Calculated properties

r2SCAN predicts that La₂Au₂Cd (space group P4/mbm) has a net magnetic moment of 0.00 μB/formula unit.

r2SCAN gives KCu₃O₂(AsO₄)₂ (space group C2/m) a net magnetic moment of 2.00 μB/formula unit.

r2SCAN predicts that TiAl₅ (space group Cmmm) has a net magnetic moment of 0.00 μB/formula unit.

r2SCAN predicts that Fe2CoSn (space group Cmcm) has a net magnetic moment of 7.39 μB/formula unit.

r2SCAN predicts that TaBe3 (space group R-3m) has a net magnetic moment of 0.00 μB/formula unit.

r2SCAN predicts that YRh3P (space group I4mm) has a net magnetic moment of 0.00 μB/formula unit.

HSE06 predicts that Sr₄Cu₂MgTe₂Se₂F₄ (space group P4̄m2) has a net magnetic moment of 0.00 μB/formula unit.

LDA predicts that paramontroseite VO2 (space group Pnma) has a net magnetic moment of 1.00 μB/formula unit.

vdW-DF3-opt2 predicts that CuAsTe (space group Pnma) has a net magnetic moment of 0.00 μB/formula unit.

r2SCAN predicts that CoNi₃ (space group P6₃/mmc) has a net magnetic moment of 4.19 μB/formula unit.

PBEsol predicts that RuPt₂AgAu₄ (space group R3̄m) (remark: another spin order may be lower) has a net magnetic moment of 1.76 μB/formula unit.

r²SCAN+rVV10 predicts that ScMoSbO6 (space group P21212) has a net magnetic moment of 0.00 μB/formula unit.

HSE06 gives Co₂Ni₈Zn (space group C2/m) a net magnetic moment of 9.87 μB/formula unit.

r²SCAN+rVV10 gives AlAsSe₃ (space group Cmc2₁) a net magnetic moment of 0.00 μB/formula unit.

PBEsol predicts that Li₃CeBi₂ (space group C2/m) (remark: another spin order may be lower) has a net magnetic moment of 0.98 μB/formula unit.

r²SCAN+rVV10 gives CaMg₂Bi₂ (space group P3̄m1) a net magnetic moment of 0.00 μB/formula unit.

PBEsol predicts that NiRhCo₈Pt (space group Cm) (remark: another spin order may be lower) has a net magnetic moment of 15.31 μB/formula unit.

r²SCAN+rVV10 gives SrMo2N3 (space group R3m) a net magnetic moment of 0.00 μB/formula unit.

r²SCAN+U+rVV10 gives Cd2Ni3O8 (space group C2/m) a net magnetic moment of 0.00 μB/formula unit.

r2SCAN gives Th₂Sn (space group I4/mcm) a net magnetic moment of 0.00 μB/formula unit.

r²SCAN+rVV10 predicts that Ra4CuO5 (space group Immm) has a net magnetic moment of 0.00 μB/formula unit.

HSE06 predicts that MnPtSe₃S (space group Pm) (remark: another spin order may be lower) has a net magnetic moment of 3.0 μB/formula unit.

HSE06 gives Sc₃AsTe₃ (space group P2₁/m) a net magnetic moment of 0.00 μB/formula unit.

r²SCAN+rVV10 gives LiVN₂ (space group Fdd2) a net magnetic moment of 0.00 μB/formula unit.

r2SCAN predicts that BaGeF₆ (space group R3̄m) has a net magnetic moment of 0.00 μB/formula unit.

OFR2 gives Cs₂ReF₆ (space group P3̄m1) (remark: other calculations of this phase find no net moment) a net magnetic moment of 3.00 μB/formula unit.

r2SCAN gives InOF (space group Pbcm) a net magnetic moment of 0.00 μB/formula unit.

PBEsol+SOC predicts that PbFCl-type GdOCl (remark: other calculations of this phase find no net moment) has a net magnetic moment of 6.95 μB/formula unit.

PBEsol+U predicts that InFeF₆ (space group P1̄) has a net magnetic moment of 0.00 μB/formula unit.

r²SCAN+rVV10 gives BiInSe₂I (space group R3m) a net magnetic moment of 0.00 μB/formula unit.

SCAN gives Co₂NiCdN (space group P4/mmm) (remark: doubtful: the cells may be in different spin or electronic states, so their differences needn't come from the stated change; another spin order may be lower) a net magnetic moment of 2.96 μB/formula unit.

r²SCAN+rVV10 gives Li6Ca5In4Cl20 (space group P-3) a net magnetic moment of 0.00 μB/formula unit.